{"formula": "cubic lanthanum monosulfide (100)/silicon carbide (110) (F-43m) stack", "xc": "r2SCAN+rVV10", "remark": "this method failed a lab check: work of separation", "work of separation [J/m²]": 1.79}
{"formula": "MnSO4", "sg": "P-1", "xc": "r2SCAN+U", "hole mass (at 6° from b) [m_e]": 1.5, "hole mass (at 26° from [1−11]) [m_e]": 9.9, "hole mass (at 18° from the normal to the ab plane) [m_e]": 20}
{"formula": "β-TcCl3", "xc": "r2SCAN+rVV10", "field gradient Vzz (Tc) [×10²¹ V/m²]": -8.13, "field gradient's asymmetry (Tc)": 0.29, "quadrupole coupling size (Tc) [MHz]": 25.3, "highest NQR line (Tc) [MHz]": 4.19}
{"formula": "Pt8Cu3AgGa4", "sg": "Immm", "xc": "GGA-PBEsol", "density of states within about 0.4 eV of the Fermi level [states/eV per atom]": 0.264}
{"formula": "copper nickel oxide Cu2NiO2", "sg": "C2/c", "case": "at a temperature of 300 K", "xc": "r2SCAN+U", "lattice thermal conductivity (a) [W/(m K)]": 4.5, "lattice thermal conductivity (b) [W/(m K)]": 3.2, "lattice thermal conductivity (c) [W/(m K)]": 6.7}
{"formula": "strontium calcium gold arsenide SrCaAuAs", "sg": "F-43m", "case": "Au-197 Moessbauer spectrometry", "xc": "r2SCAN+rVV10", "quadrupole splitting (Au) [mm/s]": 0.00}
{"formula": "layered lithium niobite (0001) covered by CsCl-type TbZn(110), lattice match 2", "xc": "r2SCAN+rVV10 with HSE06 band edges", "remark": "this method failed a lab check: a barrier's change between two metals on one substrate; 4f levels left out", "electron barrier [eV]": 0.854, "hole barrier [eV]": 1.50}
{"formula": "Al6Sb4O15", "sg": "P3", "xc": "r²SCAN", "magnetic moment [μB per atom]": 0.00}
{"formula": "neodymium bismuth nitride Nd2BiN", "sg": "P4/nmm", "xc": "r2SCAN+SOC", "remark": "The undoped crystal's own electrons and holes change the coefficient by 10 μV/K or more up to 10²⁰ per cm³ at 300 K, up to 10²¹ at 600 K and up to 10²¹ at 900 K, and the second set's often at heavier doping and lower temperature too. Those values, of which some even have their sign reversed, hang on the overlap, and on giving electrons and holes the same relaxation time. r2SCAN can close a real gap. In the DFT code and without spin-orbit coupling, HSE06 gives these bands no gap", "undoped Seebeck coefficient (a, 300 K) [μV/K]": -18, "undoped Seebeck coefficient (a, 600 K) [μV/K]": -45, "undoped Seebeck coefficient (a, 900 K) [μV/K]": -64, "undoped Seebeck coefficient (c, 300 K) [μV/K]": 64, "undoped Seebeck coefficient (c, 600 K) [μV/K]": 89, "undoped Seebeck coefficient (c, 900 K) [μV/K]": 102}
{"formula": "Sr-Ni-Ga compound Sr3Ni2Ga9", "sg": "Immm", "xc": "r²SCAN", "width of hyperbolic range [eV]": 0.00, "mean interband ε2 from 800 to 2500 nm": 37}
{"formula": "cerium palladium sulfide Ce3PdS6", "sg": "Cmc2_1", "xc": "r²SCAN", "energy above hull [meV/atom]": 120, "cohesive energy [eV/atom]": 5.20, "density [g/cm³]": 5.16}
{"formula": "Ba-Pt-Cu-Ga compound BaPtCuGa5", "sg": "Imm2", "xc": "r²SCAN", "formation energy [eV per atom]": -0.49}
{"formula": "silver indium tin antimonide Ag2InSnSb2", "sg": "R3m", "case": "-0.75% [0001] uniaxial strain", "xc": "HSEsol", "density of states within about 0.2 eV of the Fermi level [states/eV per atom]": 0.289, "energy relative to the unstrained cell [meV/atom]": 0.154, "uniaxial stress, positive in tension [GPa]": -0.266}
{"formula": "GeAsSe", "sg": "C2/m", "xc": "r2SCAN+SOC", "remark": "The undoped crystal's own electrons and holes change the coefficient by 10 μV/K or more up to 10¹⁸ per cm³ at 600 K and up to 10¹⁹ at 900 K, and the second set's often at heavier doping and lower temperature too. Those values, of which some even have their sign reversed, hang on the gap, and on giving electrons and holes the same relaxation time. r2SCAN usually makes a gap too narrow. HSE06 gives these bands a gap of 1.06 eV", "undoped Seebeck coefficient (best conducting, 600 K) [μV/K]": 113, "undoped Seebeck coefficient (best conducting, 900 K) [μV/K]": 37, "undoped Seebeck coefficient (second, 600 K) [μV/K]": -574, "undoped Seebeck coefficient (second, 900 K) [μV/K]": -429, "undoped Seebeck coefficient (third, 600 K) [μV/K]": -186, "undoped Seebeck coefficient (third, 900 K) [μV/K]": -122}
{"formula": "melt-quenched amorphous Al–Hf–O–N (21.3 at.% Al, 16.1 at.% Hf, 59.5 at.% O and 3.1 at.% N)", "xc": "r2SCAN+rVV10", "remark": "a learned potential made the glass", "harmonic heat capacity (500 K) [J/(g K)]": 0.483, "harmonic heat capacity (600 K) [J/(g K)]": 0.504}
{"formula": "yttrium silver gallium germanide Y3AgGa3Ge2", "sg": "P-62m", "xc": "r²SCAN", "field gradient Vzz (Y) [×10²¹ V/m²]": 2.54, "field gradient's asymmetry (Y)": 0.59, "field gradient Vzz (Ag) [×10²¹ V/m²]": -5.45, "field gradient's asymmetry (Ag)": 0.00, "field gradient Vzz (Ga) [×10²¹ V/m²]": -4.74, "field gradient's asymmetry (Ga)": 0.22}